First-principles data

- orthorhombic perovskite lanthanum yttrium oxide, interstitial cobalt atom (Co_i): r²SCAN, against HSE06's band edges E_C − E_D 2.79 eV, acceptor charge transition level referenced to the VBM 4.04 eV, deepest defect level measured from the nearest band edge 3.13 eV
- PtRh [Pmmn, #59]: PBEsol ΔE_f -0.02 eV atom⁻¹
- Au4Ga7La3 [C2/m, #12]: r2SCAN small-sphere absorption in water over the 400–700 nm range 18 μm²/μm³, small-sphere absorption in water over the 700–1350 nm range 3.8 μm²/μm³
- F30SSr7Y6 [R-3, #148]: r2SCAN shear modulus 47.0 GPa, Young modulus 121 GPa, lateral contraction ratio ν 0.29, density 4.90 g/cc, bulk modulus of elasticity 93.8 GPa, universal anisotropy index (5G_V/G_R + K_V/K_R − 6) 0.15